Calculated properties

Calculations on half-Heusler PtMgSb with r2SCAN yield an E_hull of 0.0 meV atom⁻¹, an E_coh per atom of 4.10 eV atom⁻¹, a DOS at the Fermi level of 0.40 per eV per atom, a bare Sommerfeld coefficient of 2.85 mJ/(mol K²), a calculated density of 9.09 g/cm3 and a ΔHf (incl. SOC) of -0.766 eV atom⁻¹.
With r2SCAN, we obtain for Ga4MnLa (space group Cmcm) an E_hull of 97 meV atom⁻¹, an E_coh per atom of 3.52 eV atom⁻¹, a DOS at the Fermi level of 0.43 per eV per atom, a bare Sommerfeld coefficient of 6.12 mJ/(mol K²) and a calculated density of 6.75 g/cm3.
Calculations on PdTi3N (space group Imma) with r2SCAN yield an E_hull of 0.0 meV atom⁻¹, an E_coh per atom of 5.71 eV atom⁻¹, a DOS at the Fermi level of 0.58 per eV per atom, a bare Sommerfeld coefficient of 6.90 mJ/(mol K²) and a calculated density of 6.41 g/cm3.
Calculations on LaNiAs2 (space group I-4m2) with r2SCAN yield an E_hull of 42 meV atom⁻¹, an E_coh per atom of 4.61 eV atom⁻¹, a DOS at the Fermi level of 0.41 per eV per atom, a bare Sommerfeld coefficient of 3.84 mJ/(mol K²) and a calculated density of 7.03 g/cm3.